{"compound": "cuprite Cu2O", "method": "AM05", "cell volume V (6 atoms) [Å³]": 76.06, "volume per atom [Å³]": 12.68}
{"compound": "intermetallic Zr2RuGa3", "space_group": "P6_3/mmc", "method": "DFT-PBEsol", "cell volume V (Z = 2) [Å³]": 196.2}
{"compound": "CdZnSeTe", "space_group": "R3m", "method": "WC", "cell volume V (hexagonal axes) [Å³]": 345.0, "number of formula units Z": 3}
{"compound": "TaNb5S6", "space_group": "P-31m", "method": "DFT-r2SCAN", "cell volume V [Å³]": 186.5, "number of formula units Z": 1}
{"compound": "calcium niobium oxide (Ca2Nb2O7)", "space_group": "C2/m", "method": "DFT-r2SCAN", "cell volume V (22 atoms) [Å³]": 351.7}
{"compound": "Hf8C5N", "space_group": "C222", "method": "DFT-PBE", "cell volume V (Z = 2) [Å³]": 394.9}
{"compound": "W3Ir2Ni", "space_group": "P4/mmm", "method": "r²SCAN+rVV10", "cell volume V [Å³]": 85.24, "number of formula units Z": 1, "volume per atom [Å³]": 14.21}
{"compound": "Si3Ge4", "space_group": "R-3m", "method": "DFT-PBEsol", "cell volume V (hexagonal axes) [Å³]": 902.3, "number of formula units Z": 6}
{"compound": "Bi3SnIF", "space_group": "P-3m1", "method": "r²SCAN+rVV10", "cell volume V (Z = 2) [Å³]": 390.7, "volume per atom [Å³]": 32.56}
{"compound": "YSc2N3", "space_group": "P4/nmm", "method": "PET-OMAD-S (machine-learned potential)", "cell volume V [Å³]": 147.3, "number of atoms in the cell": 12}
{"compound": "magnesium tin fluoride (MgSnF6)", "space_group": "P312", "method": "r²SCAN+D3(BJ)", "cell volume V [Å³]": 98.18, "number of formula units Z": 1}
{"compound": "TiBr2Cl", "space_group": "Ama2", "method": "rVV10", "cell volume V [Å³]": 426.6, "number of atoms in the cell": 16}
{"compound": "LaY2O4HSe", "space_group": "R-3m", "method": "r²SCAN+rVV10", "cell volume V (hexagonal axes) [Å³]": 843.5, "number of formula units Z": 6, "volume per atom [Å³]": 15.62}
{"compound": "potassium iron palladium fluoride (KFePdF6)", "space_group": "P4mm", "method": "r²SCAN+U", "cell volume V [Å³]": 138.3, "number of atoms in the cell": 9}
{"compound": "intermetallic TaCrRu2", "space_group": "Fm-3m", "method": "DFT-r2SCAN", "cell volume V [Å³]": 235.7, "number of atoms in the cell": 16}
{"compound": "AgFe2O2(AsO4)", "space_group": "Fdd2", "method": "DFT-PBE", "cell volume V [Å³]": 1314, "number of atoms in the cell": 80}
{"compound": "TiAg2BaTeS2Se", "space_group": "P1", "method": "DFT-PBEsol", "cell volume V [Å³]": 207.4, "number of formula units Z": 1}
{"compound": "BaSrPb2Zn2N4", "space_group": "Amm2", "method": "DFT-PBEsol", "cell volume V [Å³]": 384.6, "number of atoms in the cell": 20}
{"compound": "Sc2Sb2Se3Te3", "space_group": "Imm2", "method": "DFT-r2SCAN", "cell volume V (20 atoms) [Å³]": 566.5}
{"compound": "scandium nickel indium silicide (Sc4Ni2In3Si)", "space_group": "P-62m", "method": "DFT-r2SCAN", "cell volume V [Å³]": 567.9, "number of atoms in the cell": 30}
{"compound": "sodium thallium bismuth bromide (Na2TlBiBr6)", "space_group": "R3", "method": "PET-OMat-S (machine-learned potential)", "cell volume V (hexagonal axes, 30 atoms) [Å³]": 1072, "volume per atom [Å³]": 35.72}
{"compound": "Be2SeTe", "space_group": "I-42d", "method": "DFT-r2SCAN", "cell volume V [Å³]": 317.7, "number of formula units Z": 4}
{"compound": "Al3NPSb", "space_group": "P3m1", "method": "LAK", "cell volume V (Z = 1) [Å³]": 118.6}
{"compound": "potassium lanthanum tin telluride (KLaSn2Te6)", "space_group": "P4/mmm", "method": "DFT-PBEsol", "cell volume V [Å³]": 362.6, "number of atoms in the cell": 10}
{"compound": "strontium calcium tin oxide (SrCaSn3O8)", "space_group": "Cm", "method": "MACE-MPA-0 (machine-learned potential)", "cell volume V (Z = 2) [Å³]": 387.5}
{"compound": "CrMn3O2F4", "space_group": "Ibca", "method": "r²SCAN+U", "cell volume V [Å³]": 1014, "number of atoms in the cell": 80, "volume per atom [Å³]": 12.68}
{"compound": "barium niobium lead oxide (Ba2NbPbO6)", "space_group": "P4/mmm", "method": "MACE-MPA-0 (machine-learned potential)", "cell volume V (10 atoms) [Å³]": 161.8, "volume per atom [Å³]": 16.18}
{"compound": "titanium nickel silicide (TiNiSi4)", "space_group": "R-3m", "method": "DFT-r2SCAN", "cell volume V (hexagonal axes, Z = 3) [Å³]": 263.0, "volume per atom [Å³]": 14.61}
{"compound": "K2HSCl", "space_group": "P21/m", "method": "PET-MAD-S 1.6 (machine-learned potential)", "cell volume V [Å³]": 263.7, "number of atoms in the cell": 10}
{"compound": "FeCo8S8", "space_group": "Fm-3m", "method": "PET-OMat-S (machine-learned potential)", "cell volume V [Å³]": 944.4, "number of atoms in the cell": 68, "volume per atom [Å³]": 13.89}
{"compound": "intermetallic Sr2Pd2In", "space_group": "C2/c", "method": "DFT-r2SCAN", "cell volume V (Z = 4) [Å³]": 515.6, "volume per atom [Å³]": 25.78}
{"compound": "intermetallic ScTaNi2Ga2", "space_group": "Pmc2_1", "method": "DFT-r2SCAN", "cell volume V [Å³]": 177.7, "number of formula units Z": 2, "volume per atom [Å³]": 14.81}